First-principles data

When Hf₂TaSe₄Te₂ in P3m1, trigonal (uniaxial ε_[1-100] = +1%, ε⊥ = 0) is calculated with rVV10, the frequency of the lowest Γ-point optical mode (negative values denote imaginary frequencies) is 17.33 cm-1.
When WTi2VC4 in C2/m is calculated with PET-OMAD-S (machine-learned potential) (remark: without LO-TO splitting), the highest Γ-point phonon frequency is 738 cm-1.